DFT results

When W2TeSeS2 (space group P3m1) is calculated with r²SCAN+rVV10 shifted to the HSE06 gap, the ordinary refractive index at 589 nm is 4.34 and the refractive index at 589 nm for light polarized along c is 3.44.
We ran WC on SnBaSc<sub>2</sub>O<sub>6</sub> (space group R3) and found that its average electron effective mass is 0.51 mₑ.
We ran r²SCAN+rVV10 on Rh<sub>5</sub>CsTe<sub>8</sub> (space group C2/m) and found that its intraband plasma frequency is 1.73 eV, its v<sub>F</sub>,rms is 3.03 ×10⁵ m/s, its interconnect figure of merit ρλ is 53.4 ×10⁻¹⁶ Ω m², its plasma frequency along the direction where it is lowest is 1.04 eV, its maximum plasma frequency is 2.16 eV and its resistivity–mean free path product along the best axis is 35.2 ×10⁻¹⁶ Ω m².
When the MoCaBa<sub>2</sub>O<sub>6</sub>(100) surface (space group Fm-3m) (terminated by CaMoO<sub>4</sub> over O, from the bulk band edges) is calculated with r2SCAN, the surface electron affinity χ is 3.16 eV.
We ran r2SCAN on the dilute limit of Mn doping in SnRhSm (space group P-62m) (remark: it replaces Sn; 4f moments left out) and found that its enthalpy of solution at saturation is 0.20 eV, its volume change is -3.3 Å³ per solute atom and its magnetic moment of the solute atom is 4.1 μ_B.
When a random solid solution of In<sub>0.75</sub>V<sub>0.25</sub>N (space group P6<sub>3</sub>mc) is calculated with r2SCAN, the average first-neighbour In–N interatomic distance is 2.17 Å and the average first-neighbour V–N interatomic distance is 1.99 Å.
When a crystalline MoNbC<sub>2</sub>/amorphous Al<sub>2</sub>O<sub>3</sub> stack, interfacial oxygen 2 nm⁻² is calculated with r²SCAN with HSE06 band edges (remark: a learned potential made the glass; doubtful), the hole Schottky barrier is 2.946 eV.
When CoSr<sub>2</sub>BaO<sub>5</sub> (space group I4/mcm) is calculated with r²SCAN+U, the net magnetization is 0.00 μB/atom.
When the MnP-type PdGe(101) surface (terminated by Ge over Ge and 2 Pd) is calculated with r2SCAN, the vertical relaxation of surface germanium (negative towards the centre of the slab) is -0.10 Å.
When Hf<sub>31.5</sub>Sc<sub>3.1</sub>O<sub>60.8</sub>N<sub>4.6</sub> glass is calculated with r²SCAN+rVV10 (remark: a learned potential made the glass), the average Hf Born effective charge Z* is 4.97 e, the average N Born effective charge Z* is -3.09 e, the average O Born effective charge Z* is -2.54 e and the average Sc Born effective charge Z* is 3.79 e.
We ran r²SCAN+rVV10 on a random solid solution of PtTeS (space group P-3m1) and found that its average first-neighbour Pt–Te interatomic distance is 2.66 Å and its average first-neighbour Pt–S interatomic distance is 2.43 Å.
We ran r²SCAN+rVV10 on BN:H glass (57 at.% B, 38 at.% N and 5 at.% H, 3.420 g/cm3) (remark: a learned potential made the glass) and found that its Young's modulus E is 721 GPa, its mean coordination number (MCN) is 4.28, its average distance between bonded atoms is 1.571 Å, its energy of formation from the elements is -0.450 eV per atom and its pressure P is 46 GPa.
When AgLaO<sub>3</sub> (space group Pbcm) is calculated with r2SCAN, the ε<sub>inf</sub> is 6.04, the lattice contribution to the permittivity ε<sub>latt</sub> is 8.38, the index of refraction (n) is 2.46, the birefringence is 0.597, the below-bandgap Fresnel reflectance is 0.178 and the electronic polarizability volume is 11.2 Å³ per formula unit.
When an orthorhombic CuSe<sub>2</sub>(101)/orthorhombic YCuS<sub>2</sub>(100) Schottky contact is calculated with r²SCAN+rVV10 with HSE06 band edges (remark: this method failed a lab check: a barrier's change between two metals on one substrate), the electron Schottky barrier is 1.88 eV and the hole Schottky barrier is 0.776 eV.
When indium substituted for germanium or silicon at the interface of Si<sub>0.5</sub>Ge<sub>0.5</sub> grown on Si(001) (1.69 x 10^14 cm^-2) is calculated with HSE06 (remark: the alloy is an ordered stand-in), the ΔE<sub>seg</sub> (bulk Si → interface) is -0.32 eV, the bulk-to-interface segregation energy ΔE<sub>seg</sub> (Si<sub>0.5</sub>Ge<sub>0.5</sub> bulk reference) is 0.06 eV and the energy to move the dopant from the silicon interior to the Si<sub>0.5</sub>Ge<sub>0.5</sub> interior is -0.38 eV.
We ran PBEsol on Ta<sub>3</sub>TiC<sub>2</sub>P<sub>2</sub> (space group P3m1) and found that its wavenumber of the lowest-lying optical phonon at the Brillouin zone centre (negative if imaginary) is 101.5 1/cm, its phonon-limited basal-plane resistivity at 300 K is 14.47 μΩ cm, its ρ<sub>ph</sub>(300 K) along c is 13.26 μΩ cm, its total EPC strength λ is 0.276 and its 300 K electron mean free path is 11.89 nm.